NaAu<sub>3</sub>TiSe<sub>4</sub> (P-43m) by r2SCAN+rVV10 → m<sub>e</sub>* (DOS) 0.18 mₑ, effective density of states in the conduction band at 300 K 2e+18 cm⁻³, splitting between the lowest and second-lowest conduction bands 1.20 eV, hole effective mass 0.56 mₑ, m<sub>dh</sub>* 1.2 mₑ, valence-band effective DOS at 300 K 3.3e+19 cm⁻³
Sr<sub>2</sub>Ag<sub>3</sub>Au (Cm) by r²SCAN → unscreened Drude plasma energy 4.43 eV, minimum unscreened ħω_p over polarizations 3.93 eV, lowest plasmon energy 7.41 eV, localised surface plasmon Q factor (−ε<sub>1</sub>/ε<sub>2</sub>) for 633 nm light 0.40, solar absorptivity of the opaque material 37 %, daylight transmittance of a 10 nm film 33 %
NiRh<sub>4</sub> (Immm) by r²SCAN → average QTAIM atomic volume of Ni 10.5 Å3, average QTAIM atomic volume of Rh 13.9 Å3
InLaPd<sub>2</sub> (R-3m) by vdW-DF-cx → computed band gap E<sub>g</sub> 0.0 eV
Mg3Co4Al8 (Fm-3m), neutral Co vacancy by r²SCAN → change in total cell magnetization due to one vacancy -2.15 μ_B
ZrMnB4 (Pbam) by PBEsol+DMFT at 600 K with a fixed double counting → magnetic-ion contribution to the states at the poorer edge of the DMFT gap (0 if there is no gap or a wide band sets it) 0.00 %
AlMoO<sub>4</sub> (C2/m) by HSE06 → computed band gap E<sub>g</sub> 2.2 eV
film of Sn(100) on ζ-Fe2N-type Mo<sub>2</sub>C(111) by r2SCAN+rVV10 → ideal work of separation 2.52 J/m², work of adhesion W<sub>ad</sub> (at most 2γ_metal) 1.19 J/m², equilibrium contact angle 0 degrees, equilibrium interfacial distance d<sub>0</sub> 1.53 Å
La<sub>2</sub>PdGe<sub>3</sub> (Fmmm) by r²SCAN → avg. Im ε<sub>inter</sub> for λ from 800 to 2500 nm 21
Pr2O3 (Ia-3) by r²SCAN → B/G ratio 2.58, longitudinal sound velocity 5.63 km/s, transverse speed of sound 2.85 km/s, mean acoustic wave velocity 3.19 km/s, Debye temp. 364 K, theoretical minimum κ<sub>L</sub> 0.92 W m-1 K-1
Sr4PbSe5 (I4/m) by r2SCAN+rVV10 → ΔH<sub>f</sub> -2.0 eV per atom
PdAu2Bi2 (C2/m) by r²SCAN → theoretical density 13.8 g/cm3